Calculations on CuGa2 on β-Ga2O3(001) with r²SCAN with HSE06 band edges (remark: this method failed its lab check) yield a Schottky barrier to the conduction band of 1.32 eV and a Schottky barrier to the valence band of 2.87 eV. Calculations on the (011) surface of C6H18B10O2 [P-1] with r²SCAN+rVV10 yield a surface formation energy of 0.12 J/m². Calculations on tetragonal TiGaN₂ [P4/mmm] with TASK yield a calculated energy band gap of 0.00 eV. With r²SCAN + SOC, we obtain for monoclinic RbAgLaBr₅ [C2/c] a valence-band spin-splitting energy of 0.00 meV, a linear spin-splitting coefficient for holes of 0.00 eV Å, a CB spin splitting of 0.00 meV and a spin-splitting strength α in the conduction band of 0.00 eV Å. With r²SCAN, we obtain for orthorhombic ScIrAl [Pnma] a spectral reflectance R(λ) at 450 nm of 53 %, a spectral reflectance R(λ) at 550 nm of 49 %, a spectral reflectance R(λ) at 633 nm of 50 % and a spectral reflectance R(λ) at 650 nm of 51 %. With DD-RSH-CAM, we obtain for O_F in orthorhombic PtF₄ [Fdd2] (16b site (0.12, 0.09, 0.26)) a charge-state transition level (1-/0) referenced to the VBM of 4.62 eV and a charge-state transition level (1-/0) under the CBM of 1.41 eV. Calculations on orthorhombic MgLa₂O₄ [Imma] with r²SCAN+D3(BJ)-ATM (remark: doubtful) yield a directional harmonic mean hole mass ⟨1/mh*⟩⁻¹ of 1.426 m_e. With r²SCAN with HSE06's shift, we obtain for amorphous Hf₀.₇₅Y₀.₂Si₀.₀₅O₁.₀₅N₀.₅₇ (remark: a learned potential made the glass) a calculated Tauc gap of 3.486 eV and a refractive index at 633 nm of 2.303. With HSE06, we obtain for a neutral Pd-on-In antisite (14-fold site) in CaPd6In6 [C2/m] (26-atom cell) a density of states N(E) averaged over approximately EF ± 0.4 eV of 0.378 states/eV per atom. With r²SCAN, we obtain for rhombohedral NaSmS₂ [R3̄m] (temp. 600 K) an a-axis lattice thermal conductivity of 2.1 W m-1 K-1, a κL along b of 2.1 W m-1 K-1 and a c-axis lattice thermal conductivity of 0.92 W m-1 K-1. Calculations on Mg on Al's site in YAlO3 [Pnma] with r²SCAN with HSE06 band edges (remark: further charges may be stable) yield a no-phonon line energy for electron trapping by the defect in charge state 0 of 6.41 eV, a Franck–Condon relaxation energy on electron trapping by the 0 charge state of 1.23 eV, an average phonon energy for electron capture in charge state 0 of 66 meV, a lower bound on the HR factor for electron capture at charge 0 of 18.7, a classical electron capture barrier for charge state 0 of 5.45 eV and a PL band maximum ħω_max for radiative capture of a CBM electron in charge state 0 of 5.18 eV. With r²SCAN, we obtain for orthorhombic ordered Mg₀.₅Cd₀.₅S [Pna2₁] a centroid of the Mg-projected phonon DOS of 259 cm⁻¹, a centroid of the Cd-projected phonon DOS of 98 cm⁻¹ and a centroid of the S-projected phonon DOS of 242 cm⁻¹.